| Crystal | Space group | Method | Result |
|---|---|---|---|
| TiV4Fe | No. 12 | r²SCAN | E_form -0.02 eV per atom |
| ordered Nb2W2.5Mo0.5 | No. 123 | r²SCAN | modulus of rigidity (G) 95.8 GPa; Young's modulus E 255 GPa; lateral contraction ratio ν 0.33; D_calc 13.9 g/cc; bulk modulus (K) 255 GPa; elastic anisotropy index Aᵁ 0.28 |
| K2ZnPd2O6 | No. 12 | r²SCAN | E_form -1.14 eV per atom |
| CuMnAs(001)/IrGe(001) interface | - | r²SCAN+rVV10 | work of interfacial separation 3.10 J m-2; shortest nearest-neighbour distance across the interface 2.35 Å; work function difference (CuMnAs minus IrGe) -0.235 eV |